LiBaF3 in Pm-3m by DFT (r2SCAN) → unit cell volume (Z = 1) 63.10 Å³, volume per atom 12.62 Å³
rhombohedral RuMnNiLiO6 in R3 by r2SCAN+U → unit cell volume (hexagonal axes, Z = 3) 293.4 Å³
triclinic Ti2Br3Cl5 in P1 by PET-MAD-S 1.6+D3(BJ) (machine-learned potential) → unit cell volume (10 atoms) 267.8 Å³, volume per atom 26.78 Å³
triclinic lithium manganese vanadium fluoride (Li6MnV2F18) in P1 by PBE+U → unit cell volume (Z = 1) 301.1 Å³